Computed values

Calculations on Cd5SSeTe3 (space group R3m) with PBEsol (remark: doubtful: the gap is so narrow that the bands may be crossed or inverted) yield a calculated direct band gap of 0.111 eV. Calculations on the (101) facet of stannite Cu2ZnGeS4 (terminated by a half-occupied layer of Zn, with S beneath, from the bulk band edges) with HSE06 yield a surface ionisation energy of 5.6 eV. With r2SCAN+U and HSE06, we obtain for Y2MnSnO6 (space group #146) (remark: signs depend on the cell's orientation) a piezoelectric constant d11 of -0.4 pC/N, a piezoelectric constant d14 of 2.2 pC/N, a piezoelectric constant d15 of 4.7 pC/N, a piezoelectric constant d22 of 0.4 pC/N, a piezoelectric constant d31 of -0.5 pC/N and a piezoelectric constant d33 of 10.4 pC/N. With HSE06, we obtain for Ga on Si's site next to Te on Si's site in diamond cubic Si (space group Fd-3m) a pair binding energy for Fermi energy at the valence band edge (energy released on pairing) of 1.31 eV, a pair binding energy for Fermi energy at mid-gap (energy released on pairing) of 1.31 eV, a pair binding energy for Fermi energy at the conduction band edge (energy released on pairing) of 0.84 eV and a pair binding energy for neutral defects (energy released on pairing) of 1.98 eV.